First-principles data

CrGeF₄ (C2/c, monoclinic), 3 GPa by r2SCAN -> calculated bandgap 1.0 eV
EuIrGe₂ (R3̄m, rhombohedral) by optB86b-vdW+U -> calculated bandgap 0.0 eV
InGaPSb (P222₁, orthorhombic), (001) plane strained biaxially by +1% by vdW-DF-C09 -> calculated bandgap 0.0 eV
Sr₂CdPBi (P2₁/m, monoclinic), lattice parameters set to Sr₂ZnPBi values by optB86b-vdW (remark: doubtful: the gap is so narrow that the bands may be crossed or inverted) -> calculated bandgap 0.1 eV
Pm₄N₂S₃ (C2/m, monoclinic) by HSE06 (remark: 4f levels left out) -> calculated bandgap 2.1 eV
In₂GaAlTe₄ (100) surface (I4̄2m, tetragonal), 4.1 Å thick by HISS -> calculated bandgap 1.1 eV
Zr2ON2 (Ibca) by r2SCAN+rVV10 -> calculated bandgap 2.0 eV
In₃₂P₃₁N (P4̄3m, cubic) by HSE06 -> calculated bandgap 1.1 eV
Sr₂PtH₆ (I4/mmm, tetragonal) by HSE06 -> calculated bandgap 2.6 eV
Y3Cu3Zn (C2/m) by r2SCAN -> calculated bandgap 0.0 eV
Ir₂CoPt (P4mm, tetragonal), spin spiral with a rotation angle of 90° by HSE06 -> calculated bandgap 0.0 eV
LiMnC (Fddd, orthorhombic) by r2SCAN -> calculated bandgap 0.0 eV